{"formula": "LiCeZnAs₂", "sg": "P3m1", "xc": "r2SCAN", "field gradient Vzz (Li) [×10²¹ V/m²]": 0.021, "field gradient's asymmetry (Li)": 0.00, "quadrupole coupling size (Li) [MHz]": 0.020, "highest NQR line (Li) [MHz]": 0.010, "field gradient Vzz (Zn) [×10²¹ V/m²]": -2.01, "field gradient's asymmetry (Zn)": 0.00}
{"formula": "Ni(NH₃)₄(SCN)₂", "sg": "C2/m", "xc": "r2SCAN+rVV10", "field gradient Vzz (Ni) [×10²¹ V/m²]": 2.28, "field gradient's asymmetry (Ni)": 0.04, "quadrupole coupling size (Ni) [MHz]": 8.95, "highest NQR line (Ni) [MHz]": 4.48, "field gradient Vzz (C) [×10²¹ V/m²]": -2.94, "field gradient's asymmetry (C)": 0.01}
{"formula": "PrRu₄P₁₂", "sg": "Im-3", "xc": "r2SCAN", "field gradient Vzz (Pr) [×10²¹ V/m²]": 0.00, "field gradient Vzz (Ru) [×10²¹ V/m²]": 7.58, "field gradient's asymmetry (Ru)": 0.00, "quadrupole coupling size (Ru) [MHz]": 84.4, "highest NQR line (Ru) [MHz]": 25.3, "field gradient Vzz (P) [×10²¹ V/m²]": -5.66}
{"formula": "Ba5Sb3Cl", "sg": "P63/mcm", "xc": "r2SCAN+rVV10", "field gradient Vzz (Sb) [×10²¹ V/m²]": 6.47, "field gradient's asymmetry (Sb)": 0.86, "quadrupole coupling size (Sb) [MHz]": 85.0, "highest NQR line (Sb) [MHz]": 23.0, "field gradient Vzz (Cl) [×10²¹ V/m²]": 0.79, "field gradient's asymmetry (Cl)": 0.00}
{"formula": "Ag₂HgO₂", "sg": "P4₃2₁2", "xc": "r2SCAN", "field gradient Vzz (Ag) [×10²¹ V/m²]": -19.6, "field gradient's asymmetry (Ag)": 0.11, "field gradient Vzz (O) [×10²¹ V/m²]": 7.89, "field gradient's asymmetry (O)": 0.40, "quadrupole coupling size (O) [MHz]": 4.88, "highest NQR line (O) [MHz]": 1.42}
{"formula": "Ba₂RhCu₂", "sg": "R-3m", "xc": "r2SCAN+rVV10", "field gradient Vzz (Ba) [×10²¹ V/m²]": -8.08, "field gradient's asymmetry (Ba)": 0.00, "quadrupole coupling size (Ba) [MHz]": 46.1, "highest NQR line (Ba) [MHz]": 23.0, "field gradient Vzz (Rh) [×10²¹ V/m²]": 7.09, "field gradient's asymmetry (Rh)": 0.00}
{"formula": "LaCuGe₃", "sg": "P2/m", "xc": "r2SCAN", "field gradient Vzz (La) [×10²¹ V/m²]": 1.51, "field gradient's asymmetry (La)": 0.89, "quadrupole coupling size (La) [MHz]": 7.53, "highest NQR line (La) [MHz]": 1.47, "field gradient Vzz (Cu) [×10²¹ V/m²]": -0.98, "field gradient's asymmetry (Cu)": 0.66}
{"formula": "Sr₃NiOs₂O₉", "sg": "P-3m1", "xc": "r2SCAN+U", "field gradient Vzz (Ni) [×10²¹ V/m²]": 0.00}
{"formula": "Th3P4-type La₃S₄", "xc": "r2SCAN", "field gradient Vzz (La) [×10²¹ V/m²]": 5.04, "field gradient's asymmetry (La)": 0.00, "quadrupole coupling size (La) [MHz]": 25.1, "highest NQR line (La) [MHz]": 5.38, "field gradient Vzz (S) [×10²¹ V/m²]": 1.47, "field gradient's asymmetry (S)": 0.00}
{"formula": "K₃FeF₆", "sg": "Fm-3m", "xc": "r2SCAN+U", "field gradient Vzz (Fe) [×10²¹ V/m²]": 0.00, "field gradient Vzz (F) [×10²¹ V/m²]": 4.64, "field gradient's asymmetry (F)": 0.00}
{"formula": "ScCoP", "sg": "Pnma", "xc": "r2SCAN", "field gradient Vzz (Sc) [×10²¹ V/m²]": -1.31, "field gradient's asymmetry (Sc)": 0.51, "quadrupole coupling size (Sc) [MHz]": 6.96, "highest NQR line (Sc) [MHz]": 1.45, "field gradient Vzz (Co) [×10²¹ V/m²]": 4.38, "field gradient's asymmetry (Co)": 0.37}
{"formula": "Mn5Rh6Ga", "sg": "Immm", "xc": "r2SCAN", "field gradient Vzz (Ga) [×10²¹ V/m²]": -0.30, "field gradient's asymmetry (Ga)": 0.47, "quadrupole coupling size (Ga) [MHz]": 1.22, "highest NQR line (Ga) [MHz]": 0.633}